Computed values

With MS2, we obtain for tetragonal Nb$_{5}$Ge$_{3}$ a cell volume V of 524.5 Å³, a number of atoms in the cell of 32 and a volume per atom of 16.39 Å³.

Calculations on monoclinic AlGa$_{3}$O$_{6}$ (Cm, #8) with MACE-MPA-0 (machine-learned potential) yield a cell volume V of 210.8 Å³ and a number of formula units Z of 2.

Calculations on tetragonal Th$_{2}$Tl (I4/mcm, #140) with DFT (r2SCAN) yield a cell volume V (12 atoms) of 374.9 Å³.

Calculations on rhombohedral Cd$_{3}$ZnSe$_{2}$Te$_{2}$ (R3m, #160) with PET-OMat-S (machine-learned potential) yield a cell volume V (hexagonal axes) of 753.0 Å³ and a number of formula units Z of 3.

Calculations on Y3RuCu2 (P-3m1) with DFT (r2SCAN) yield a cell volume V (Z = 1) of 121.9 Å³.

Calculations on monoclinic YCuSnSe$_{2}$S (Cc, #9) with CAM-B3LYP yield a cell volume V (Z = 4) of 603.2 Å³.

With r2SCAN+U+rVV10, we obtain for orthorhombic Al$_{2}$TiBr$_{8}$ (Pnnm, #58) a cell volume V of 673.2 Å³, a number of atoms in the cell of 22 and a volume per atom of 30.60 Å³.

With DFT (PBE), we obtain for orthorhombic PdAgSn$_{8}$ (C222, #21) a cell volume V (20 atoms) of 525.1 Å³ and a volume per atom of 26.25 Å³.

Calculations on GeSi5N8 (Pm) with DFT (PBE) yield a cell volume V of 153.5 Å³, a number of formula units Z of 1 and a volume per atom of 10.96 Å³.

Calculations on orthorhombic PbGe$_{3}$O$_{8}$ (Cmmm, #65) with r2SCAN+rVV10 yield a cell volume V of 247.6 Å³ and a number of atoms in the cell of 24.

Calculations on monoclinic Na$_{2}$Cu$_{4}$S$_{3}$ (C2/m, #12) with DFT (r2SCAN) yield a cell volume V (Z = 4) of 587.9 Å³.

With hybrid DFT (HSE06), we obtain for rhombohedral La$_{2}$AlGaO$_{6}$ (R-3, #148) a cell volume V (hexagonal axes) of 339.1 Å³ and a number of formula units Z of 3.

Calculations on orthorhombic InYB$_{2}$N$_{4}$ (Pmm2, #25) with DFT (PBE) yield a cell volume V of 91.23 Å³, a number of formula units Z of 1 and a volume per atom of 11.40 Å³.

With DFT (r2SCAN), we obtain for LaAlTe2 (Pm) a cell volume V of 118.9 Å³ and a number of formula units Z of 1.

With DFT (r2SCAN), we obtain for KScO2 (P63/mmc) a cell volume V of 109.8 Å³ and a number of atoms in the cell of 8.

With DFT (r2SCAN), we obtain for orthorhombic BaBC$_{7}$ (Amm2, #38) a cell volume V of 235.6 Å³ and a number of atoms in the cell of 18.

With DFT (r2SCAN), we obtain for tetragonal BaZnGa$_{2}$Cd (I-4m2, #119) a cell volume V of 236.1 Å³ and a number of formula units Z of 2.

Calculations on trigonal ordered HgS$_{0.875}$Se$_{0.125}$ (P3m1, #156) with vdW-DF2 yield a cell volume V (16 atoms) of 453.3 Å³.

Calculations on La2CoHfO6 (Fm-3m) with DFT (PBE) (remark: not the ground state) yield a cell volume V (40 atoms) of 526.9 Å³ and a volume per atom of 13.17 Å³.

Calculations on 3R-AgRhO$_{2}$ with MACE-MPA-0 (machine-learned potential) yield a cell volume V (hexagonal axes) of 158.6 Å³ and a number of atoms in the cell of 12.

Calculations on tetragonal NbBe$_{16}$Sn$_{7}$Ge$_{8}$As$_{32}$ (P-4, #81) with DFT (r2SCAN) yield a cell volume V (64 atoms) of 1342 Å³ and a volume per atom of 20.97 Å³.

With DFT (PBEsol), we obtain for V3B4 (Immm) a cell volume V of 117.5 Å³ and a number of formula units Z of 2.

Calculations on tetragonal CuCd$_{2}$AlTe$_{4}$ (I-42m, #121) with hybrid DFT (HSE06) yield a cell volume V of 501.8 Å³ and a number of formula units Z of 2.

With PBE+U, we obtain for Ba3LaNiO6 (R-3c) a cell volume V (hexagonal axes, Z = 6) of 1120 Å³ and a volume per atom of 16.97 Å³.

Calculations on orthorhombic DyTiCo$_{11}$ (Imm2, #44) with DFT (PBE) yield a cell volume V of 323.4 Å³ and a number of atoms in the cell of 26.

With r2SCAN+rVV10, we obtain for orthorhombic La$_{2}$Cu$_{2}$Zn (Immm, #71) a cell volume V (Z = 2) of 214.0 Å³.

Calculations on monoclinic Y$_{2}$MnFeO$_{6}$ (P2$_{1}$/c, #14) with DFT (r2SCAN) yield a cell volume V (20 atoms) of 224.6 Å³.

With DFT (r2SCAN), we obtain for monoclinic BiNbO$_{4}$ (P2/c, #13) a cell volume V (12 atoms) of 158.8 Å³ and a volume per atom of 13.23 Å³.

With PET-MAD-S 1.6 (machine-learned potential), we obtain for rhombohedral ordered CdS$_{0.2}$Se$_{0.6}$Te$_{0.2}$ (R3m, #160) a cell volume V (hexagonal axes, 30 atoms) of 878.7 Å³.

Calculations on monoclinic CdHg$_{5}$Se$_{5}$S (Pm, #6) with DFT (PBE) yield a cell volume V (Z = 1) of 358.3 Å³ and a volume per atom of 29.86 Å³.

With r2SCAN+rVV10, we obtain for BaThSb (I4/mmm) a cell volume V of 435.5 Å³ and a number of formula units Z of 4.

With DFT (r2SCAN), we obtain for Mo2TcSe4 (P-1, No. 2) a cell volume V of 308.4 Å³ and a number of atoms in the cell of 14.